Simulation summary

We ran r2SCAN+rVV10 on triclinic C3H5NS2 (space group #2) and found that its mean on site force constant (C) is 702 N/m, its mean on site force constant (H) is 228 N/m, its mean on site force constant (N) is 790 N/m and its mean on site force constant (S) is 243 N/m.